Simulation summary

Crystal & Symmetry & Theory & Remark & Result \\
\hline
NiVF$_{4}$ & #119 & r2SCAN+U & - & unit cell volume 155.2 Å³; number of formula units Z 2; volume per atom 12.93 Å³ \\
RuFe2Pt & P4/mmm & DFT (PBEsol) & - & cell volume V 50.99 Å³; number of atoms in the cell 4 \\
tetragonal CsAuCl$_{3}$ perovskite & #139 & DFT (PBEsol) & - & volume of the conventional unit cell 580.5 Å³; number of atoms in the cell 20 \\
cubic BAs & F-43m & PET-OMat-S (machine-learned potential) & - & unit cell volume (8 atoms) 111.8 Å³ \\
La$_{2}$Rh$_{3}$ZnSb$_{4}$ & #115 & r2SCAN meta-GGA & - & cell volume (Z = 1) 221.5 Å³; volume per atom 22.15 Å³ \\
KNbO3 & Pm-3m & SCAN & - & volume of the conventional unit cell 63.55 Å³; number of formula units Z 1 \\
GaB$_{3}$N$_{3}$P & #25 & r2SCAN+D3(BJ) & - & volume of the conventional unit cell (8 atoms) 93.78 Å³ \\
TaMoN & #129 & r2SCAN meta-GGA & - & unit cell volume 74.35 Å³; number of formula units Z 2 \\
C$_{8}$H$_{6}$S$_{2}$ & #14 & rVV10 & - & volume of the unit cell 365.2 Å³; number of atoms in the cell 32 \\
MnPtPdNi & #47 & PET-OMat-S (machine-learned potential) & - & volume of the conventional unit cell 55.51 Å³; number of formula units Z 1 \\
Ba2P & I41/amd & DFT (PBEsol) & - & cell volume V (Z = 4) 551.7 Å³; volume per atom 45.97 Å³ \\
Zr$_{5}$PbB$_{8}$Bi & #156 & r2SCAN+rVV10 & - & cell volume V 204.1 Å³; number of formula units Z 1 \\
CaTcF$_{6}$ & #148 & DFT (PBEsol) & - & unit cell volume (hexagonal axes, Z = 3) 431.7 Å³; volume per atom 17.99 Å³ \\
Fe$_{3}$O$_{4}$ (ferroferric oxide) & #74 & r2SCANh & - & unit-cell volume 593.6 Å³; number of atoms in the cell 56 \\
PbCaTi$_{2}$O$_{6}$ & #63 & revPBE & - & conventional cell volume 488.8 Å³; number of formula units Z 4 \\
VP$_{2}$O$_{7}$ & #14 & PBE+U & - & volume of the conventional unit cell 219.6 Å³; number of atoms in the cell 20; volume per atom 10.98 Å³ \\
CoTe (cobalt(II) telluride) & #194 & r2SCAN meta-GGA & - & volume of the unit cell 74.64 Å³; number of formula units Z 2 \\
MnFe$_{8}$Pt$_{2}$Pd & #38 & MACE-MPA-0 (machine-learned potential) & not the ground state & unit-cell volume (Z = 2) 314.9 Å³; volume per atom 13.12 Å³ \\
HfSn3S8 & P2 & r2SCAN meta-GGA & - & conventional cell volume 267.3 Å³; number of formula units Z 1 \\
IrNi$_{6}$Ag & #69 & DFT (PBEsol) & - & cell volume V (32 atoms) 373.9 Å³; volume per atom 11.68 Å³ \\
LiTiV$_{2}$O$_{6}$ & #8 & PET-OMat-S (machine-learned potential) & - & unit cell volume 220.8 Å³; number of formula units Z 2; volume per atom 11.04 Å³ \\
RbAgCl$_{2}$ & #129 & PET-OMat-S (machine-learned potential) & - & unit cell volume (8 atoms) 249.7 Å³ \\
ZnSn$_{3}$O$_{4}$ & #99 & rev-vdW-DF2 & - & unit cell volume 141.4 Å³; number of atoms in the cell 8 \\
Zr$_{4}$AlC$_{2}$As & #187 & r2SCAN meta-GGA & - & cell volume V (8 atoms) 135.7 Å³ \\